Simulation summary

* Cs2AgBr in R3m: DFT-PBEsol directional harmonic mean hole mass ⟨1/m_h*⟩⁻¹ 2.214 m_e, Hill-averaged shear modulus G_H 3.61 GPa, E_Hill 9.56 GPa, elastic modulus C11 11.65 GPa, elastic modulus C12 7.12 GPa
* CaAsH in R3m: BLYP directional harmonic mean hole mass ⟨1/m_h*⟩⁻¹ 0.263 m_e
* MgZn3Se4 in P3m1: DFT (LDA) directional harmonic mean hole mass ⟨1/m_h*⟩⁻¹ 0.274 m_e
* Ga4AlP2Bi2Sb in Cm: HSE12s directional harmonic mean hole mass ⟨1/m_h*⟩⁻¹ 0.070 m_e, alloy formation enthalpy from the Cm parent compounds Ga4AlP2Sb3 and Ga4AlP2Bi3 3.175 meV/atom
* Sr2AgP in R-3m: LAK (remark: doubtful) directional harmonic mean hole mass ⟨1/m_h*⟩⁻¹ 2.548 m_e
* tin disulfide in R-3m, at 2 GPa: r²SCAN+D3(BJ) directional harmonic mean hole mass ⟨1/m_h*⟩⁻¹ 0.650 m_e
* CaAg2SiSTe3 in Cm: DFT-PBEsol directional harmonic mean hole mass ⟨1/m_h*⟩⁻¹ 0.430 m_e, Hill-averaged shear modulus G_H 11.48 GPa, E_Hill 31.21 GPa, Poisson's ratio (Hill) 0.360, polycrystalline P-wave velocity 3.180 km s⁻¹
* Cd5SeTe4 in I-4, +6.75% shear strain between [110] and [001]: DFT-PBEsol directional harmonic mean hole mass ⟨1/m_h*⟩⁻¹ 0.149 m_e, E_strain 9.482 meV/atom, τ_shear 1.364 GPa
* Rb4SeTe in R-3m: DFT-PBEsol (remark: doubtful) directional harmonic mean hole mass ⟨1/m_h*⟩⁻¹ 2.345 m_e
* K6F4BrCl in C2/m: DFT-r2SCAN (remark: doubtful) directional harmonic mean hole mass ⟨1/m_h*⟩⁻¹ 1.762 m_e
* Cs2GeS3 in C2/m: DFT-PBEsol directional harmonic mean hole mass ⟨1/m_h*⟩⁻¹ 1.718 m_e, Hill-averaged shear modulus G_H 6.34 GPa, E_Hill 16.72 GPa, largest normal-mode wavenumber at the simulation cell's Brillouin-zone center 421.2 cm^-1, Poisson's ratio (Hill) 0.319, polycrystalline P-wave velocity 2.569 km s⁻¹
* C10H4N2S2 in P-1, -1% biaxial strain in the (010) plane: r²SCAN+D3(BJ) (remark: doubtful) directional harmonic mean hole mass ⟨1/m_h*⟩⁻¹ 1.796 m_e
* W2MoSe6 in P-6m2, -1.5% biaxial strain in the (0001) plane: SCAN directional harmonic mean hole mass ⟨1/m_h*⟩⁻¹ 0.582 m_e
* gallium vanadate in F-43m: LDA+U (remark: doubtful) directional harmonic mean hole mass ⟨1/m_h*⟩⁻¹ 2.875 m_e
* InAl5P2As4 in Cm: DFT-r2SCAN directional harmonic mean hole mass ⟨1/m_h*⟩⁻¹ 0.296 m_e
* Ba2GeSe4 in Ama2: DFT-r2SCAN (remark: doubtful: two programs disagree under PBEsol) directional harmonic mean hole mass ⟨1/m_h*⟩⁻¹ 0.628 m_e
* PNO2F6 in C2/m, at 1 GPa: r²SCAN+D3(BJ) (remark: doubtful) directional harmonic mean hole mass ⟨1/m_h*⟩⁻¹ 7.882 m_e
* Ba3As2S8 in P-3m1, +0.75% biaxial strain in the (0001) plane: BLYP directional harmonic mean hole mass ⟨1/m_h*⟩⁻¹ 0.818 m_e
* In2AlP2As in P3m1, +1.6% biaxial strain in the (0001) plane, other dimensions held: LAK directional harmonic mean hole mass ⟨1/m_h*⟩⁻¹ 0.255 m_e
* Li2SrGeSe4 in I-42m: AM05 directional harmonic mean hole mass ⟨1/m_h*⟩⁻¹ 0.632 m_e
* Cs2GeCl5Br in I4mm: r²SCAN+D3(BJ) (remark: doubtful) directional harmonic mean hole mass ⟨1/m_h*⟩⁻¹ 1.547 m_e
* CsHBr2 in I4/mcm, +0.75% shear strain between [110] and [001]: DFT-PBEsol (remark: doubtful) directional harmonic mean hole mass ⟨1/m_h*⟩⁻¹ 1.099 m_e
* KTlPbI4 in Cm: BLYP (remark: doubtful) directional harmonic mean hole mass ⟨1/m_h*⟩⁻¹ 0.899 m_e
* B6As5Sb in Pm, -3% biaxial strain in the (100) plane, other dimensions held: TASK directional harmonic mean hole mass ⟨1/m_h*⟩⁻¹ 0.197 m_e
* HSbS2 in C2/m: PBEsol+D3(BJ) (remark: doubtful) directional harmonic mean hole mass ⟨1/m_h*⟩⁻¹ 0.495 m_e
* SrHfSn2O6 in F-43m: DFT-PBEsol (remark: doubtful) directional harmonic mean hole mass ⟨1/m_h*⟩⁻¹ 1.013 m_e
* Al7P6Sb in Cm, -0.75% uniaxial strain along [010]: BEEF-vdW directional harmonic mean hole mass ⟨1/m_h*⟩⁻¹ 0.361 m_e
* dolomite-type SrMgC2O6: r²SCAN+D3(BJ) (remark: doubtful) directional harmonic mean hole mass ⟨1/m_h*⟩⁻¹ 3.893 m_e
* antimony pentachloride in P21/c: vdW-DF-cx directional harmonic mean hole mass ⟨1/m_h*⟩⁻¹ 2.334 m_e
* YHBrI in P-3m1, two-dimensional crystal, 3 layers: MS0 directional harmonic mean hole mass ⟨1/m_h*⟩⁻¹ 1.059 m_e
* GaAlS2Se in Cm: DFT-PBEsol directional harmonic mean hole mass ⟨1/m_h*⟩⁻¹ 0.970 m_e, Hill-averaged shear modulus G_H 21.29 GPa, E_Hill 52.41 GPa, Poisson's ratio (Hill) 0.231, polycrystalline P-wave velocity 4.142 km s⁻¹
* CsRbS2 in Imm2: DFT (LDA) directional harmonic mean hole mass ⟨1/m_h*⟩⁻¹ 1.731 m_e